DFT results

Q: What does r2SCAN+rVV10 give for LuZn3AuSe5 (#156)?
A: The net magnetization is 0.00 μ_B/atom.

Q: What does r2SCAN meta-GGA give for CoNiBe2 (Fm-3m)?
A: The net magnetization is 0.00 μ_B/atom.

Q: What does r2SCAN meta-GGA give for BeVO2(AsO4) (#43)?
A: The net magnetization is 0.00 μ_B/atom.

Q: What does r2SCAN+rVV10 give for Na4TlI5 (#87)?
A: The net magnetization is 0.00 μ_B/atom.

Task: estimate the HSE06 hybrid DFT result for K7As3 (#194).
Answer: net magnetization 0.00 μ_B/atom

Task: estimate the r2SCAN meta-GGA result for LaIr4PbB4 (F222).
Answer: net magnetization 0.00 μ_B/atom

Q: What does r2SCAN meta-GGA give for NaMg2PdPt2 (P4/mmm)?
A: The net magnetization is 0.00 μ_B/atom.

Q: What does HSE06 hybrid DFT give for Mg2H2Se (P-3m1)?
A: The net magnetization is 0.00 μ_B/atom.

Q: What does r2SCAN meta-GGA give for Pd5As (C2/m)?
A: The net magnetization is 0.00 μ_B/atom.

Task: estimate the r2SCAN+rVV10 result for Cu2OsBr6 (R-3).
Answer: net magnetization 0.00 μ_B/atom

Task: estimate the r2SCAN meta-GGA result for Y3In5 (#63).
Answer: net magnetization 0.00 μ_B/atom

Task: estimate the r2SCAN meta-GGA result for Na2SnGeF6 (#160).
Answer: net magnetization 0.00 μ_B/atom

Task: estimate the r2SCAN meta-GGA result for CaCu4As2 (R-3m).
Answer: net magnetization 0.00 μ_B/atom

Task: estimate the r2SCAN+rVV10 result for Si2CNF (#156).
Answer: net magnetization 0.00 μ_B/atom

Task: estimate the r2SCAN+rVV10 result for CaMg5Sb4 (I-4m2).
Answer: net magnetization 0.00 μ_B/atom

Task: estimate the r2SCAN meta-GGA result for hexagonal BaTiS3 (#194).
Answer: net magnetization 0.00 μ_B/atom